Calculated properties

Q: What does MACE-MPA-0 (machine-learned potential) give for Cd2FeHgTe4 [Pmm2]?
A: The enthalpy of formation is -0.21 eV atom⁻¹.